Simulation summary

At the rev-vdW-DF2 level, merenskyite (PdTe2) (+2% strain along [11-20], no Poisson relaxation) (remark: without LO-TO splitting) shows a top zone-centre optical mode of 174 cm^-1.
According to r2SCAN shifted to the HSE06 gap, trigonal LaMg2MnH8 in P-3m1 has a n_∞ of 2.35, an optical dielectric constant of 5.53, a refractive index at 589 nm of 2.53, a long-wavelength birefringence of 0.245, a birefringence (λ = 589 nm) of 0.323 and a photon energy at which the direct absorption coefficient reaches 1 μm⁻¹ of 2.76 eV.